First-principles data

## Zr3RhIrIn3 intermetallic (space group P-6)
DFT (r2SCAN) results
ε″ (interband, 0.5 eV): 45
ε″ (interband, 0.75 eV): 46
ε″ (interband, 1 eV): 46
ε″ (interband, 1.25 eV): 36
ε″ (interband, 1.5 eV): 31
ε″ (interband, 2 eV): 25

## Si2ON2 (space group Cmc2_1), Cu_Si
hybrid DFT (HSE06) results
transition level ε(2-/3-) measured from the VBM: 5.62 eV
transition level ε(2-/3-) measured down from the CBM: 0.97 eV

## Mo6C2AsP (space group Amm2)
HISS results
atomic volume: 12.8 Å3/atom

## barium magnesium sulfide BaMgS2 (space group P4/nmm)
r2SCAN+rVV10 results
average Bader volume of Ba: 27.9 Å3
average Bader volume of Mg: 5.6 Å3
average Bader volume of S: 34.0 Å3